DFT results

## Ca2MgBiSb [Cmc21, no. 36]
r²SCAN with spin–orbit coupling results
remark: The undoped crystal's own electrons and holes change the coefficient by 10 μV/K or more up to 10¹⁹ per cm³ at 600 K and up to 10¹⁹ at 900 K, and the second set's often at heavier doping and lower temperature too. Those values hang on the gap, and on giving electrons and holes the same relaxation time. r2SCAN usually makes a gap too narrow. HSE06 gives these bands a gap of 0.35 eV
undoped Seebeck coefficient (a, 300 K): -395 μV/K
undoped Seebeck coefficient (a, 600 K): -263 μV/K
undoped Seebeck coefficient (a, 900 K): -208 μV/K
undoped Seebeck coefficient (b, 300 K): 279 μV/K
undoped Seebeck coefficient (b, 600 K): 160 μV/K
undoped Seebeck coefficient (b, 900 K): 134 μV/K

## In2SnS [I-42d, no. 122]
PBEsol+D3 results
formation energy: -0.23 eV per atom

## Cu0.625Ag0.375GaS2 [I-42d, no. 122], configurationally random alloy
DFT-HSE06 results
calculated band gap with spin-orbit coupling: 2.07 eV
calculated gap bowing: 0.46 eV

## (001)-oriented CuAs2O6 surface [C2/m, no. 12]
r²SCAN+U results
surface ionization energy: 7.83 eV